Calculations on Ca2CuFeO3Se (P4/nmm) with r2SCAN yield a shear modulus G of 51.3 GPa, a Young's modulus (Y) of 132 GPa, a Poisson's ratio ν of 0.29, a volumetric mass density of 4.81 g/cm3, a bulk modulus of 102 GPa and a universal anisotropic index of 0.15.
With r2SCAN, we obtain for trigonal strontium magnesium niobate (Sr3MgNb2O9) (No. 164) a shear modulus G of 90.2 GPa, a Young's modulus (Y) of 225 GPa, a Poisson's ratio ν of 0.25, a volumetric mass density of 5.32 g/cm3, a bulk modulus of 151 GPa and a universal anisotropic index of 0.01. Measurements on it find a density of 5.378 g/cm³ (hexagonal perovskite, ceramic, X-ray density).
With r2SCAN, we obtain for tetragonal Mn3Ta2Zr (No. 123) a shear modulus G of 95.6 GPa, a Young's modulus (Y) of 249 GPa, a Poisson's ratio ν of 0.30, a volumetric mass density of 11.6 g/cm3, a bulk modulus of 209 GPa and a universal anisotropic index of 0.68.
Calculations on tetragonal SnIn2NiTe (No. 123) with r2SCAN+rVV10 yield a shear modulus G of 30.9 GPa, a Young's modulus (Y) of 80.2 GPa, a Poisson's ratio ν of 0.30, a volumetric mass density of 7.20 g/cm3, a bulk modulus of 66.0 GPa and a universal anisotropic index of 0.40.
Calculations on monoclinic Co2SrBa4N4 (No. 14) with r2SCAN yield a shear modulus G of 19 GPa and a Young's modulus (Y) of 50 GPa.
Calculations on orthorhombic CaO3 (No. 41) with r2SCAN yield a shear modulus G of 29 GPa and a Young's modulus (Y) of 78 GPa.
Calculations on CaAg4Al6 (P-6m2) with r2SCAN yield a shear modulus G of 19.1 GPa, a Young's modulus (Y) of 53.2 GPa, a Poisson's ratio ν of 0.40, a volumetric mass density of 5.22 g/cm3, a bulk modulus of 85.1 GPa and a universal anisotropic index of 3.5.
Calculations on cubic Mg3GeN (No. 221) with r2SCAN yield a shear modulus G of 49.5 GPa, a Young's modulus (Y) of 125 GPa, a Poisson's ratio ν of 0.26, a volumetric mass density of 3.48 g/cm3, a bulk modulus of 87.3 GPa and a universal anisotropic index of 1.1.